MgMo2O7 (magnesium dimolybdate) in P2_1/c, C_{i} center / the study of a defect (r²SCAN, against HSE06's band edges) / energy of formation of the defect with the Fermi energy at the gap centre, in the growth limit that favours it: 3.87 eV / interstitial E_f at EF = Eg/2 (elemental chemical potential): 1.93 eV
NbBr3 (niobium(III) bromide) in P-1 / HSE06 / calculated minimum vertical gap between the valence and conduction bands: 1.12 eV / calculated band gap including spin-orbit coupling: 1.13 eV
Pt9Fe2Sc in P4/mmm / r2SCAN / net magnetization: 0.00 μB/atom
IrWNb6 in Amm2 / r2SCAN / G: 78.0 GPa / E: 209 GPa / ν: 0.34 / density: 11.4 g cm⁻³ / bulk modulus: 219 GPa / A^U: 0.45
WC-type ruthenium monoboride, (10-10) biaxial strain, ε = +2% / SG4 (remark: without LO-TO splitting) / top zone-centre optical mode: 532 cm-1
PtSrH2 in R-3m / DSH / calculated direct band gap: 2.152 eV
C6H6IP in P2_1/m, at a pressure of 1 GPa / HLE16 / me*: 2.31 m0
InAg3Cl8 in C2/m / r²SCAN+rVV10 / enthalpy of formation: -0.87 eV per atom
Zn4Co2Y3 in C2/m / r2SCAN / n(Y 4d) per atom summed over filled states: 2.5 / Y 4d-band center vs. EF (occupied states): -1.94 eV / n(Co 3d) per atom summed over filled states: 7.9 / Co 3d-band center vs. EF (occupied states): -1.97 eV / n(Zn 3d) per atom summed over filled states: 9.9 / Zn 3d-band center vs. EF (occupied states): -7.29 eV
AgF (argentous fluoride) in P6_3/mcm / r2SCAN / me*: 0.86 m0
Al2NiRu4W in R-3m, (10-10) biaxial strain, ε = -1.2% / HSEsol / DOS near EF (about ±0.2 eV): 0.449 states/eV per atom
Sr2CoWO6 (strontium cobalt tungstate) in I4/m, (100) face, 11.0 Å thick layer / r²SCAN+rVV10 (remark: not the ground state) / surface energy: 1.45 J/m^2
WCu2O4 in P-1, Nb_{W} center, 2i site at (0.35, 0.64, 0.77) / DD-RSH-CAM (remark: further charges may be stable) / (0/−) charge transition level above the VBM: 2.31 eV / (0/−) charge transition level below the CBM: 0.93 eV
TaRhP in P-62m / r2SCAN / L* value: 77 / CIELAB a*: -1 / b* coordinate in CIELAB colour space: 7 / metric chroma C*ab: 7
K2CeSbSe4 in P2/m / r²SCAN+rVV10 / electric field gradient Vzz at Sb: -2.11 ×10²¹ V/m² / η of the EFG at Sb: 0.89 / magnitude of CQ(Sb): 27.7 MHz / highest ν_NQR(Sb): 7.45 MHz
SrGa2O4 (strontium gallate) in P2_1/c, H_{i} center, under the most favorable growth conditions for the defect / r²SCAN with HSE06 band edges / defect formation energy ΔHD,q (q = +1, EF = EV): -2.19 eV / defect formation energy ΔHD,q (q = -1, EF = EV): 5.48 eV